Calculated properties

## NiPd4Cu3 (Im-3m), double counting: fixed, bands: r2scan, kelvin: 600
r2SCAN+DMFT at 600 K with a fixed double counting results
percentage of magnetic-ion-derived states at the poorer edge of the DMFT gap E_g, reported as 0 if E_g is zero or set by a wide band: 0.00 %

## InAlPAs (Pmc21)
r2SCAN meta-GGA results
lowest ω_opt(Γ) (< 0 if imaginary): 48.12 cm-1
Tr(κ_L)/3 at 300 K: 23.11 W/(m·K)
average κ_L at 300 K (isotopically pure): 23.16 W/(m·K)

## MoMnPt₂ (P4/mmm, no. 123)
r2SCAN meta-GGA results
11 component of the elastic stiffness tensor in Voigt notation: 438 GPa
12 component of the elastic stiffness tensor in Voigt notation: 62.8 GPa
13 component of the elastic stiffness tensor in Voigt notation: 156 GPa
33 component of the elastic stiffness tensor in Voigt notation: 364 GPa
44 component of the elastic stiffness tensor in Voigt notation: 143 GPa
66 component of the elastic stiffness tensor in Voigt notation: 87.6 GPa

## CaCAs2 (R-3m)
DFT (PBEsol) results
lowest ω_opt(Γ) (< 0 if imaginary): 89.23 cm-1